compound, symmetry, functional, result
Ga2TaSe5, P1, r2SCAN+rVV10, unit-cell volume 772.5 Å³; number of formula units Z 4
C14H10O5, "C2/c, monoclinic", r2SCAN+rVV10, unit cell volume (Z = 4) 1116 Å³; volume per atom 9.620 Å³
In7Sn, P-6m2, PBE, unit cell volume 222.9 Å³; number of atoms in the cell 8
ORuZr6, "P-1, triclinic", MACE-MPA-0 (machine-learned potential), unit cell volume 153.4 Å³; number of formula units Z 1
HfN4ScZr2, "P2/m, monoclinic", r²SCAN, conventional cell volume (Z = 1) 94.00 Å³
BaCdO4Sn, "Pmc21, orthorhombic", vdW-DF3-opt2, volume of the unit cell 214.3 Å³; number of formula units Z 2; volume per atom 15.31 Å³
PbTe, "P63/mmc, hexagonal", PET-OMat-S (machine-learned potential), unit-cell volume 144.1 Å³; number of formula units Z 2
HfSn2, "Cmcm, orthorhombic", r²SCAN, cell volume (12 atoms) 271.9 Å³
In2Al2P3N, Pmm2, GFN1-xTB (tight binding), conventional cell volume (8 atoms) 169.2 Å³; volume per atom 21.15 Å³
GeHfO4, "Pmn21, orthorhombic", PET-MAD-S 1.6 (machine-learned potential), unit cell volume 213.0 Å³; number of atoms in the cell 12; volume per atom 17.75 Å³
UO2H2, R-3m, SevenNet-l3i5+D3(BJ) (machine-learned potential), unit-cell volume (hexagonal axes) 239.3 Å³; number of formula units Z 3; volume per atom 15.95 Å³
HInO2, "Pmn21, orthorhombic", HSE06, conventional cell volume 80.24 Å³; number of formula units Z 2
CCuNSe, "R3m, rhombohedral", r²SCAN, "unit cell volume (hexagonal axes, Z = 3) 234.6 Å³"
Cs2NaBAs2, C2/m, r2SCAN+rVV10, cell volume (24 atoms) 801.1 Å³; volume per atom 33.38 Å³
GeNi2Sr, "Pmmn, orthorhombic", r²SCAN, volume of the unit cell (Z = 2) 152.4 Å³
FHg2, "P-3m1, trigonal", PET-MAD-S 1.6 (machine-learned potential), volume of the conventional unit cell 56.93 Å³; number of atoms in the cell 3
Hf3Si3As8, Imm2, LDA, unit cell volume (28 atoms) 587.5 Å³
AlNaTe4Zn2, "I-4, tetragonal", r²SCAN, unit-cell volume 499.2 Å³; number of formula units Z 2
O4VZn2, "C2/m, monoclinic", r2SCAN+U, volume of the conventional unit cell 146.3 Å³; number of formula units Z 2
GaN5NaScZr2, "P3m1, trigonal", r²SCAN, unit cell volume 123.7 Å³; number of formula units Z 1
NiPd2Y8, "C2/m, monoclinic", r²SCAN, volume of the conventional unit cell (22 atoms) 574.9 Å³; volume per atom 26.13 Å³
Al3Ta2, "C2/m, monoclinic", MACE-MPA-0 (machine-learned potential), volume of the conventional unit cell 162.4 Å³; number of formula units Z 2
TaPt6Al, P4/mmm, PET-OMat-S (machine-learned potential), unit-cell volume 124.4 Å³; number of atoms in the cell 8
Na2Cu2ZrS4, C2/m, r2SCAN+rVV10, unit-cell volume 327.4 Å³; number of atoms in the cell 18